Simulation summary

| compound | symmetry | functional | result | measured |
|---|---|---|---|---|
| ErSI | #59 | rev-vdW-DF2 | theoretical density 5.48 g/cm^3; energy relative to competing phases -3 meV per atom | ErSI (hexagonal): density = 5.39 g/cm³ (X-ray density) |
| NaBaP | #189 | r2SCAN+rVV10 | theoretical density 3.77 g/cm^3; energy relative to competing phases -75 meV per atom; cohesive energy per atom 3.29 eV/atom | - |
| WAsSe | #38 | r2SCAN | theoretical density 9.20 g/cm^3; cohesive energy per atom 4.68 eV/atom | - |
| LiV2O4 | #76 | r2SCAN+U | theoretical density 4.07 g/cm^3 | - |
| La2NiGaO6 | #12 | r2SCAN+U | theoretical density 7.14 g/cm^3; energy relative to competing phases 27 meV per atom | - |
| Rb2NiBr2Cl2 | #65 | r2SCAN | theoretical density 3.20 g/cm^3 | - |
| DyPtGe | #62 | r2SCAN | theoretical density 12.37 g/cm^3; energy relative to competing phases 7 meV per atom; electronic DOS g(EF) 0.39 per eV per atom | - |
| Ta5W2B12 | #71 | PBE | theoretical density 12.92 g/cm^3; cohesive energy per atom 7.57 eV/atom; electronic DOS g(EF) 0.30 per eV per atom | - |
| CsZn4P3 | #123 | PBE | theoretical density 4.59 g/cm^3; energy relative to competing phases -41 meV per atom; cohesive energy per atom 2.27 eV/atom | - |
| β-mercuric iodate | - | r2SCAN+D4 | theoretical density 6.49 g/cm^3; energy relative to competing phases -77 meV per atom | - |
| lanthanum sulfide chloride (LaSCl) | #129 | r2SCAN+D4 | theoretical density 4.21 g/cm^3; energy relative to competing phases 23 meV per atom | LaSCl (orthorhombic, α-CeSI type, Pbca): density = 4.16 g/cm³ (X-ray density, X-ray powder diffraction) |
| Mn3Pt | P-4m2 | r2SCAN | theoretical density 10.25 g/cm^3; energy relative to competing phases -88 meV per atom; cohesive energy per atom 4.31 eV/atom; electronic DOS g(EF) 0.59 per eV per atom | - |
| BaCr2OS2 | #123 | r2SCAN | theoretical density 4.87 g/cm^3; energy relative to competing phases 122 meV per atom; cohesive energy per atom 4.63 eV/atom; electronic DOS g(EF) 0.15 per eV per atom | - |
| Tl4(IO3)I3 | #8 | r2SCAN+rVV10 | theoretical density 6.97 g/cm^3; energy relative to competing phases 53 meV per atom; cohesive energy per atom 2.78 eV/atom | - |
| Ca2NF | Fd-3m | r2SCAN | theoretical density 3.07 g/cm^3; energy relative to competing phases -68 meV per atom; cohesive energy per atom 4.72 eV/atom | - |
| CsHoZnSe3 | #63 | r2SCAN+rVV10 | theoretical density 5.67 g/cm^3; energy relative to competing phases -29 meV per atom | density = 5.604 g/cm³ (orthorhombic, 153 K, calculated from lattice parameters) |